DFT results

## orthorhombic Sr$_3$CaSc$_2$Ag$_8$Ge$_6$ (space group Fmm2)
DFT (PBEsol) results
volume of the unit cell: 1709 Å³
number of formula units Z: 4
volume per atom: 21.36 Å³

## orthorhombic GeSiO$_3$ (space group Amm2)
PET-OMat-S (machine-learned potential) results
unit-cell volume (10 atoms): 120.5 Å³

## cubic NaH (space group Fm$\bar{3}$m)
PBE+D3 results
conventional cell volume: 105.0 Å³
number of formula units Z: 4

## hexagonal Rh$_3$Sn$_2$Si (space group P$\bar{6}$2m)
DFT (r2SCAN) results
unit cell volume: 110.0 Å³
number of formula units Z: 1
volume per atom: 18.33 Å³

## Si
DFT (r2SCAN) results
unit cell volume (8 atoms): 161.8 Å³

## tetragonal CoCrWO$_6$ (space group P4$_2$nm)
r2SCAN+U results
cell volume V: 180.7 Å³
number of formula units Z: 2

## tetragonal PuGe$_3$ (space group P4/mmm)
DFT (r2SCAN) results
volume of the unit cell (4 atoms): 75.89 Å³
volume per atom: 18.97 Å³

## Rb3Al2Bi3 (space group Cmcm)
r2SCAN+rVV10 results
volume of the conventional unit cell (32 atoms): 1240 Å³

## cubic K$_2$NaBi (space group F$\bar{4}$3m)
DFT (LDA) results
unit-cell volume: 508.9 Å³
number of formula units Z: 4
volume per atom: 31.81 Å³

## monoclinic CsPtO$_2$ (space group C2/m)
DFT (r2SCAN) results
unit-cell volume: 397.3 Å³
number of atoms in the cell: 16

## orthorhombic Ba$_3$Er$_2$P$_4$S$_{16}$ (space group Pbcn)
RPBE results
unit-cell volume (100 atoms): 2759 Å³

## KCdSb (space group P4/nmm)
DFT (r2SCAN) results
conventional cell volume: 193.0 Å³
number of atoms in the cell: 6
volume per atom: 32.16 Å³

## monoclinic Zr$_4$Se$_9$S$_3$ (space group Pm)
r2SCAN+rVV10 results
unit cell volume (16 atoms): 369.6 Å³

## tetragonal HfZrGe$_2$O$_8$ (space group P422)
DFT (r2SCAN) results
unit cell volume (12 atoms): 122.8 Å³
volume per atom: 10.23 Å³

## cubic HfTaMn$_2$ (space group Fm$\bar{3}$m)
SevenNet-l3i5 (machine-learned potential) results
cell volume (16 atoms): 242.1 Å³

## cubic Sc$_3$AlO (space group Pm$\bar{3}$m)
WC results
conventional cell volume: 81.71 Å³
number of formula units Z: 1

## α-Zn3P2 (space group P42/nmc)
DFT (PBE) results
conventional cell volume: 755.6 Å³
number of formula units Z: 8

## monoclinic AlIn$_3$Sb$_2$As$_2$ (space group Pm)
DFT (PBEsol) results
unit cell volume (8 atoms): 239.6 Å³

## 2H-NbS$_2$ (space group P6$_3$/mmc)
rev-vdW-DF2 results
volume of the unit cell: 112.8 Å³
number of formula units Z: 2

## orthorhombic Zr$_3$NbO$_8$ (space group Amm2)
SevenNet-l3i5 (machine-learned potential) results
unit cell volume: 278.1 Å³
number of formula units Z: 2

## orthorhombic Cs$_2$GeO$_3$ (space group Cmcm)
DFT (r2SCAN) results
unit-cell volume: 536.2 Å³
number of formula units Z: 4

## tetragonal LiAlSi (space group P4/nmm)
DFT (r2SCAN) results
volume of the unit cell (6 atoms): 106.6 Å³
volume per atom: 17.77 Å³

## orthorhombic Ti$_2$Ta$_2$VB$_6$ (space group Cmmm)
DFT (r2SCAN) results
volume of the unit cell: 220.2 Å³
number of atoms in the cell: 22

## monoclinic TaPd$_3$ (space group P2$_1$/m)
DFT (PBEsol) results
unit cell volume: 239.1 Å³
number of formula units Z: 4